DFT results

Q: What does r2SCAN give for an oxygen–titanium divacancy (VO–VTi) in rutile TiO2 (remark: sensitive to the host's soft mode; the host may rearrange around v_O–v_Ti(0))?
A: The metastable (0/-) acceptor level above the valence band is 0.36 eV.

Task: estimate the r2SCAN result for a Sc atom occupying a Hf lattice site neighboring an Y atom occupying a Hf lattice site (ScHf–YHf) in o-HfO2 [Pca21, No. 29] (remark: the host may rearrange around Sc_Hf–Y_Hf(0)).
Answer: metastable (0/-) acceptor level above the valence band 0.10 eV

Q: What does HSE06 give for a Ta atom occupying a Sn lattice site neighboring an O vacancy (TaSn–VO) in tetragonal rutile SnO2?
A: The metastable (3+/2+) triple donor level above the valence band is 2.26 eV, the metastable (3+/2+) triple donor level below the conduction band is 0.58 eV, the metastable (2+/+) double donor level above the valence band is 2.25 eV and the metastable (2+/+) double donor level below the conduction band is 0.59 eV.

Task: estimate the HSE06 result for an interstitial H atom neighboring an interstitial H atom (H_i–H_i) in hexagonal BN.
Answer: metastable (+/0) donor level above the valence band 0.10 eV, metastable (+/0) donor level below the conduction band 5.45 eV, metastable (-/2-) double acceptor level above the valence band 3.98 eV and metastable (-/2-) double acceptor level below the conduction band 1.58 eV

Q: What does r2SCAN give for an interstitial O atom neighboring an interstitial O atom (O_i–O_i) in β-Si3N4 (remark: O_i–O_i(-4) may not be converged; O_i–O_i can rearrange into a lower defect)?
A: The metastable (3-/4-) transition level above the valence band is 2.37 eV.

Task: estimate the r2SCAN result for C on O's site next to Hf on Ga's site in β-Ga2O3 [C2/m] (remark: the host may rearrange around C_O–Hf_Ga(+3)).
Answer: metastable (4+/3+) transition level above the valence band 0.88 eV

Q: What does HSE06 give for a Be atom occupying a Ga lattice site neighboring an In vacancy (BeGa–VIn) in CuAu-type InGaAs2 (chemically ordered alloy) (remark: Be_Ga–v_In can rearrange into a lower defect)?
A: The metastable (-/2-) double acceptor level above the valence band is 0.48 eV and the metastable (-/2-) double acceptor level below the conduction band is 0.15 eV.